With r²SCAN, we obtain for Sr2La3Sn4 in P21/c an average Bader volume per Sr atom of 23.3 Å3, an average Bader volume per La atom of 26.9 Å3 and an average Bader volume per Sn atom of 46.6 Å3.
Calculations on cadmium aluminum chloride (CdAl₂Cl₈) in Pc, monoclinic with r2SCAN+rVV10 yield an average Bader volume per Cd atom of 16.0 Å3, an average Bader volume per Al atom of 4.6 Å3 and an average Bader volume per Cl atom of 32.8 Å3.
With r²SCAN, we obtain for Sc3Ru2Si3 in Cmcm an average Bader volume per Sc atom of 11.3 Å3, an average Bader volume per Ru atom of 21.9 Å3 and an average Bader volume per Si atom of 18.9 Å3.
With r²SCAN, we obtain for Ni₂DyB₂C in I4/mmm, tetragonal an average Bader volume per Dy atom of 14.1 Å3, an average Bader volume per Ni atom of 11.8 Å3, an average Bader volume per B atom of 6.5 Å3 and an average Bader volume per C atom of 13.6 Å3.
With r²SCAN, we obtain for Zr2GaAl3 in R-3m an average Bader volume per Zr atom of 17.4 Å3, an average Bader volume per Ga atom of 22.7 Å3 and an average Bader volume per Al atom of 15.6 Å3.
With r2SCAN+rVV10, we obtain for intermetallic Mg₆GaBi₃ in Pbam, orthorhombic an average Bader volume per Mg atom of 8.7 Å3, an average Bader volume per Ga atom of 43.2 Å3 and an average Bader volume per Bi atom of 54.5 Å3.
With r²SCAN, we obtain for intermetallic Ba₃Ag₃In₈ in C2/m, monoclinic an average Bader volume per Ba atom of 27.7 Å3, an average Bader volume per Ag atom of 26.0 Å3 and an average Bader volume per In atom of 28.4 Å3.
With r²SCAN, we obtain for VAgAu6 in P4/mmm an average Bader volume per V atom of 10.9 Å3, an average Bader volume per Ag atom of 15.4 Å3 and an average Bader volume per Au atom of 18.6 Å3.